Q: What does PBEsol give for cubic Na$_{4}$Br$_{3}$F (space group Pm$\bar{3}$m)?
A: The mass density is 3.090 g/cm³, the mean distance to the closest neighbouring atom is 2.867 Å, the lattice parameter a is 5.733 Å, the average distance between F and its 6 nearest neighbours is 2.867 Å and the average distance between Br and its 6 nearest neighbours is 2.867 Å.

Q: What does r2SCAN give for Zr2Be2P3 (space group R-3m)?
A: The mass density is 4.46 g/cm³, the E$_{compound}$ − E$_{competing}$ phases is 87 meV atom⁻¹, the cohesive energy is 5.09 eV/atom and the density of states at the Fermi level is 0.29 per eV per atom.

Task: estimate the r²SCAN+U+rVV10 result for tetragonal rhenium nitride tetrachloride (ReNCl$_{4}$) (space group I4).
Answer: enthalpy of formation -0.6 eV/atom

Q: What does PBE give for rhombohedral U$_{2}$Ir$_{3}$Zn$_{14}$ (space group R$\bar{3}$m)?
A: The mass density is 10.62 g/cm³, the E$_{compound}$ − E$_{competing}$ phases is 61 meV atom⁻¹, the cohesive energy is 2.77 eV/atom and the density of states at the Fermi level is 0.91 per eV per atom.

Q: What does r²SCAN+rVV10 give for monoclinic Sr$_{2}$SiSe$_{3}$S (space group P2$_{1}$)?
A: The calculated energy gap is 2.8 eV.

Q: What does a study of an altermagnet's splitting in HSE06 (with r²SCAN+rVV10's k-mesh correction) give for monoclinic CsCrBr$_{2}$Cl (space group Cc) (remark: from a coarse k-mesh)?
A: The HSE06 mean altermagnetic band splitting is 0.109 eV.

Q: What does PBEsol give for rhombohedral NaNCS (space group R3m)?
A: The lowest optical phonon frequency at Γ (imaginary shown as negative) is 86.57 cm-1.

Task: estimate the r²SCAN+U+rVV10 result for orthorhombic BaMnO$_{2}$ (space group Pna2$_{1}$).
Answer: cell volume per atom 18 Å3/atom

Task: estimate the r2SCAN result for rhombohedral K$_{3}$Ag$_{3}$As$_{2}$ (space group R$\bar{3}$m).
Answer: mass density 4.44 g/cm³, E$_{compound}$ − E$_{competing}$ phases -47 meV atom⁻¹ and cohesive energy 2.56 eV/atom

Experimentally, CaF2 (Fm-3m) has a linear thermal expansion coefficient of 19.5 10⁻⁶/K (fluorite, 273 to 373 K).
Task: estimate the a learned potential, quasi-harmonic to first order, on a structure that the potential relaxed and DFT didn't result for CaF2 (space group Fm-3m).
Answer: thermal expansion coefficient along the c axis at 300 K from a machine-learned potential 17.7 ×10⁻⁶ K⁻¹

Q: What does r²SCAN+rVV10 give for orthorhombic potassium trifluoroberyllate (KBeF$_{3}$) (space group Cmc2$_{1}$)?
A: The cell volume per atom is 14 Å3/atom.

Task: estimate the r2SCAN result for Li2C2O4 (space group P-1).
Answer: mass density 2.17 g/cm³, E$_{compound}$ − E$_{competing}$ phases 65 meV atom⁻¹ and cohesive energy 5.43 eV/atom

Task: estimate the vdW-DF3-opt2 result for tetragonal CsAgCl$_{3}$ (space group I4/mmm).
Answer: calculated energy gap 0.0 eV

Task: estimate the r²SCAN, from the Fermi surface result for Ta6Cu4Ga3 (space group Pnma).
Answer: mean intraband plasma frequency 1.59 eV

In the lab, BaMoO4 (I41/a) shows a density of 4.975 g/cm³ (298 K).
Task: estimate the r2SCAN result for scheelite-type barium molybdate.
Answer: mass density 4.91 g/cm³ and cohesive energy 5.93 eV/atom

Q: What does vdW-DF-cx give for a 2D slab of rhombohedral Hg$_{2}$PI (space group R3m) (2 layers)?
A: The cleaving energy is 0.4 J m-2.